SrPdWO$_6$ in P312, No. 149, 600 K by r2SCAN => lattice contribution to the thermal conductivity parallel to a 2.8 W m-1 K-1, κ$_L$,b 2.8 W m-1 K-1, κ$_L$ along c 1.5 W m-1 K-1
Ni$_6$CuZn in P$\bar{6}$m2, No. 187 by r2SCAN => EFG tensor eigenvalue V$_{zz}$ for Cu -1.12 ×10²¹ V/m², EFG asymmetry parameter η at the Cu site 0.00, size of the Cu NMR quadrupolar coupling C$_Q$ 5.93 MHz, position of the highest-frequency peak in the copper NQR spectrum 2.97 MHz, EFG tensor eigenvalue V$_{zz}$ for Zn 0.04 ×10²¹ V/m², EFG asymmetry parameter η at the Zn site 0.00
ZrTe$_2$(0001)/SnO$_2$(100) interface, lattice match 2 by r2SCAN+rVV10 with HSE06 band edges (remark: this method failed a lab check: a barrier's change between two metals on one substrate) => Schottky barrier Φ$_n$ -0.244 eV, Schottky barrier Φ$_p$ 3.10 eV
V3PdPt12 in P4/mmm by r2SCAN => single-crystal elastic constant C11 354 GPa, single-crystal elastic constant C12 203 GPa, single-crystal elastic constant C13 197 GPa, single-crystal elastic constant C33 352 GPa, single-crystal elastic constant C44 112 GPa, single-crystal elastic constant C66 136 GPa
BaAl$_2$Ti$_2$O$_8$ in P$\bar{3}$, No. 147, 300 K by r2SCAN => lattice thermal conductivity κ$_L$ of an individual 100 nm crystallite along the a axis 3.6 W m-1 K-1, lattice thermal conductivity κ$_L$ of an individual 100 nm crystallite along the b axis 3.6 W m-1 K-1, lattice thermal conductivity along the c axis within a single 100 nm grain 1.8 W m-1 K-1
Cs$_4$CeO$_4$ in C2/m, No. 12 by r2SCAN+rVV10 => ΔE$_{hull}$ 0.0 meV/atom, cohesive energy per atom 4.23 eV atom⁻¹, density 5.62 g/cm³
W4BC in P2/c, 1 + 1 superlattice by PBEsol => average DOS within approximately ±0.4 eV of the Fermi level 0.435 states/eV per atom
SrAl$_2$Te$_4$ in P4/nbm, No. 125 by PBEsol => computed smallest direct gap 1.316 eV